crystal & symmetry & system & theory & remark & result \\
\hline
SrThBr$_{6}$ & Pmma, #51 & thorium-site thulium (Tm$_\text{Th}$) & r²SCAN+rVV10 with HSE06 band edges & further charges may be stable & 0–0 transition energy for electron capture starting from charge state 0 2.84 eV; d$_{FC}$ (electron capture, initial charge state 0) 1.04 eV; mean phonon energy ħω for electron capture at q = 0 17 meV; Huang–Rhys factor (lower bound) for electron capture in the 0 charge state 61.1; configuration-coordinate crossing-point barrier for electron capture by the 0 charge state 0.78 eV; vertical emission energy for radiative electron capture by the 0 state 1.80 eV \\
MgAl$_{2}$O$_{4}$ spinel & - & missing magnesium atom (v$_\text{Mg}$) & hybrid DFT (HSE06) & - & 0–0 transition energy for electron capture starting from charge state -1 5.27 eV; d$_{FC}$ (electron capture, initial charge state -1) 1.32 eV; mean phonon energy ħω for electron capture at q = -1 79 meV; Huang–Rhys factor (lower bound) for electron capture in the -1 charge state 16.6; configuration-coordinate crossing-point barrier for electron capture by the -1 charge state 2.96 eV; vertical emission energy for radiative electron capture by the -1 state 3.95 eV \\
BaNbSbO$_{6}$ & P$\bar{3}$1c, #163 & antimony-site tungsten (W$_\text{Sb}$) & r²SCAN with HSE06 band edges & further charges may be stable & no-phonon line energy for hole trapping by the defect in charge state 0 3.34 eV; reorganisation energy λ for hole capture by a centre of charge 0 0.96 eV; average vibrational quantum for hole capture by a center of charge 0 75 meV; peak emission energy E$_{em}$ for hole capture at charge 0 (if radiative) 2.38 eV; emission linewidth at 300 K for hole capture by the 0 charge state 0.67 eV \\
Na$_{2}$BeB$_{2}$O$_{5}$ & C2/c, #15 & missing sodium atom (v$_\text{Na}$) & r²SCAN with HSE06 band edges & further charges may be stable & 0–0 transition energy for electron capture starting from charge state 0 4.69 eV; d$_{FC}$ (electron capture, initial charge state 0) 1.65 eV; mean phonon energy ħω for electron capture at q = 0 98 meV; Huang–Rhys factor (lower bound) for electron capture in the 0 charge state 16.9; configuration-coordinate crossing-point barrier for electron capture by the 0 charge state 1.39 eV; vertical emission energy for radiative electron capture by the 0 state 3.04 eV \\
YOF & P21/c & Mg on Y's site & r²SCAN with HSE06 band edges & - & 0–0 transition energy for electron capture starting from charge state 0 5.45 eV; d$_{FC}$ (electron capture, initial charge state 0) 1.11 eV; mean phonon energy ħω for electron capture at q = 0 54 meV; Huang–Rhys factor (lower bound) for electron capture in the 0 charge state 20.7; configuration-coordinate crossing-point barrier for electron capture by the 0 charge state 4.22 eV; vertical emission energy for radiative electron capture by the 0 state 4.34 eV \\
Ba$_{2}$(BO$_{3}$)Br & P$\bar{3}$m1, #164 & barium-site potassium (K$_\text{Ba}$), Wyckoff 2d, x = 1/3, y = 2/3, z = 0.7 & r²SCAN with HSE06 band edges & further charges may be stable & 0–0 transition energy for electron capture starting from charge state 0 3.83 eV; d$_{FC}$ (electron capture, initial charge state 0) 1.07 eV; mean phonon energy ħω for electron capture at q = 0 76 meV; Huang–Rhys factor (lower bound) for electron capture in the 0 charge state 14.0; configuration-coordinate crossing-point barrier for electron capture by the 0 charge state 1.79 eV; vertical emission energy for radiative electron capture by the 0 state 2.76 eV \\
Rb$_{2}$CuTaSe$_{4}$ & Fddd, #70 & copper-site magnesium (Mg$_\text{Cu}$) & r²SCAN+rVV10 with HSE06 band edges & - & no-phonon line energy for hole trapping by the defect in charge state 0 1.98 eV; reorganisation energy λ for hole capture by a centre of charge 0 0.20 eV; average vibrational quantum for hole capture by a center of charge 0 22 meV; lower bound on the Huang–Rhys factor S for hole capture in charge state 0 8.9; classical barrier for nonradiative hole capture in charge state 0 4.04 eV; peak emission energy E$_{em}$ for hole capture at charge 0 (if radiative) 1.78 eV \\
GeSi$_{3}$ & P$\bar{4}$m2, #115 & missing germanium atom (v$_\text{Ge}$) & r²SCAN with HSE06 band edges & - & no-phonon line energy for hole trapping by the defect in charge state -1 0.71 eV; reorganisation energy λ for hole capture by a centre of charge -1 0.18 eV; average vibrational quantum for hole capture by a center of charge -1 24 meV; lower bound on the Huang–Rhys factor S for hole capture in charge state -1 7.5; classical barrier for nonradiative hole capture in charge state -1 0.39 eV; peak emission energy E$_{em}$ for hole capture at charge -1 (if radiative) 0.53 eV \\
Sr2GeSe4 & Ama2 & Ge vacancy & r²SCAN+rVV10 with HSE06 band edges & - & 0–0 transition energy for electron capture starting from charge state +1 1.47 eV; d$_{FC}$ (electron capture, initial charge state +1) 0.55 eV; mean phonon energy ħω for electron capture at q = +1 14 meV; Huang–Rhys factor (lower bound) for electron capture in the +1 charge state 39.9; configuration-coordinate crossing-point barrier for electron capture by the +1 charge state 0.39 eV; vertical emission energy for radiative electron capture by the +1 state 0.92 eV \\
Ca$_{5}$MgTe$_{6}$ & C2/m, #12 & calcium-site neodymium (Nd$_\text{Ca}$), Wyckoff position 4g (0, 0.33, 0) & r²SCAN+rVV10 with HSE06 band edges & - & no-phonon line energy for hole trapping by the defect in charge state 0 2.16 eV; reorganisation energy λ for hole capture by a centre of charge 0 0.21 eV; peak emission energy E$_{em}$ for hole capture at charge 0 (if radiative) 1.96 eV; emission linewidth at 300 K for hole capture by the 0 charge state 0.24 eV \\
Bi6WO12 & R-3 & O vacancy, site 18f at 0.04 0.2 0.39 & r²SCAN+rVV10 with HSE06 band edges & further charges may be stable & no-phonon line energy for hole trapping by the defect in charge state 0 1.71 eV; reorganisation energy λ for hole capture by a centre of charge 0 0.84 eV; average vibrational quantum for hole capture by a center of charge 0 35 meV; classical barrier for nonradiative hole capture in charge state 0 0.23 eV; peak emission energy E$_{em}$ for hole capture at charge 0 (if radiative) 0.87 eV; emission linewidth at 300 K for hole capture by the 0 charge state 0.53 eV \\
Sc$_{2}$TeO$_{6}$ & P4$_{2}$/mnm, #136 & scandium-on-tellurium antisite defect (Sc$_\text{Te}$) & r²SCAN with HSE06 band edges & - & 0–0 transition energy for electron capture starting from charge state -2 2.96 eV; d$_{FC}$ (electron capture, initial charge state -2) 1.21 eV; mean phonon energy ħω for electron capture at q = -2 58 meV; Huang–Rhys factor (lower bound) for electron capture in the -2 charge state 20.9; configuration-coordinate crossing-point barrier for electron capture by the -2 charge state 0.63 eV; vertical emission energy for radiative electron capture by the -2 state 1.75 eV \\
Tl$_{2}$HfSe$_{3}$ & P2$_{1}$/m, #11 & missing selenium atom (v$_\text{Se}$), Wyckoff 2e, x = 0.13, y = 0.25, z = 0.69 & r²SCAN+rVV10 with HSE06 band edges & further charges may be stable & 0–0 transition energy for electron capture starting from charge state +2 0.57 eV; d$_{FC}$ (electron capture, initial charge state +2) 0.39 eV; mean phonon energy ħω for electron capture at q = +2 7 meV; Huang–Rhys factor (lower bound) for electron capture in the +2 charge state 54.7; configuration-coordinate crossing-point barrier for electron capture by the +2 charge state 0.02 eV \\
ZrMo$_{2}$O$_{8}$ & C2/m, #12 & molybdenum interstitial (Mo$_\text{i}$) & r²SCAN+rVV10 with HSE06 band edges & further charges may be stable & 0–0 transition energy for electron capture starting from charge state +5 2.30 eV; d$_{FC}$ (electron capture, initial charge state +5) 1.50 eV; mean phonon energy ħω for electron capture at q = +5 31 meV; Huang–Rhys factor (lower bound) for electron capture in the +5 charge state 47.7; configuration-coordinate crossing-point barrier for electron capture by the +5 charge state 0.10 eV; vertical emission energy for radiative electron capture by the +5 state 0.79 eV \\
NaTa$_{3}$O$_{8}$ & Ibam, #72 & oxygen interstitial (O$_\text{i}$) & r²SCAN with HSE06 band edges & - & 0–0 transition energy for electron capture starting from charge state +2 3.18 eV; d$_{FC}$ (electron capture, initial charge state +2) 3.01 eV \\
tetragonal As22 Ba13 Si6 Sn8 & I-42m, #121 & Sm replacing Sn & r²SCAN+rVV10 with HSE06 band edges & - & no-phonon line energy for hole trapping by the defect in charge state 0 0.85 eV; reorganisation energy λ for hole capture by a centre of charge 0 0.51 eV; average vibrational quantum for hole capture by a center of charge 0 9 meV; lower bound on the Huang–Rhys factor S for hole capture in charge state 0 54.3; classical barrier for nonradiative hole capture in charge state 0 0.06 eV \\